Calculated properties

Formula	Space group	Theory	Result
P2SSe2	No. 71	r2SCAN	unit cell volume (10 atoms) 193.5 Å³
bismuth(III) carbonate	No. 160	r2SCAN+rVV10	unit cell volume (hexagonal axes) 481.3 Å³; number of formula units Z 3; volume per atom 11.46 Å³
sodium lutetium tungstate	No. 82	r2SCAN	unit cell volume (Z = 2) 295.4 Å³; volume per atom 12.31 Å³
HfPo	F-43m	r2SCAN	unit cell volume (Z = 4) 291.0 Å³